First-principles data

## MgZnHgO3 (space group P2/m, no. 10)
SevenNet-l3i5+D3(BJ) (machine-learned potential) results
conventional cell volume: 145.4 Å³
number of formula units Z: 2
volume per atom: 12.12 Å³

## Y2BiInTa2O12 (space group P2/c, no. 13)
PBEsol results
volume of the conventional unit cell: 448.2 Å³
number of formula units Z: 2

## SrNiF4 (space group Cmc2_1, no. 36)
r²SCAN+U results
unit cell volume (24 atoms): 321.8 Å³

## ZnCdN12 (space group P1)
HSE06 results
cell volume: 224.5 Å³
number of atoms in the cell: 14

## CsLaS2 (space group R-3m, no. 166)
PBEsol results
unit cell volume (hexagonal axes): 378.8 Å³
number of formula units Z: 3

## PtSb2 (space group Fm-3m, no. 225)
r²SCAN results
unit cell volume: 287.2 Å³
number of atoms in the cell: 12

## wurtzite AgI
PBE results
unit cell volume (4 atoms): 145.6 Å³
volume per atom: 36.39 Å³

## CuAu2Sn4 (space group C2/m, no. 12)
r²SCAN results
unit-cell volume (Z = 2): 315.1 Å³